Cu2WO4 (C2/c) / r²SCAN / cell volume V (28 atoms) 351.7 Å³
TaSbO5 (P21/c) / r²SCAN / cell volume V 329.3 Å³ / number of atoms in the cell 28 / volume per atom 11.76 Å³
NiPd2 (I4/mmm) / r²SCAN / cell volume V (Z = 2) 81.72 Å³
TaWSe2Te2 (P-6m2) / optB88-vdW / cell volume V (Z = 1) 149.6 Å³
K2Dy4Cu4S9 (C2/m) / r2SCAN+rVV10 / cell volume V 789.3 Å³ / number of formula units Z 2 / volume per atom 20.77 Å³
Pb3C2Ge (P3m1) / PET-MAD-S 1.6 (machine-learned potential) / cell volume V 137.8 Å³ / number of atoms in the cell 6
CsTi11Bi3 (P-3m1) / r2SCAN+rVV10 / cell volume V (30 atoms) 665.1 Å³ / volume per atom 22.17 Å³
Y3In2Al3O12 (Ia-3d) / r²SCAN / cell volume V (160 atoms) 1923 Å³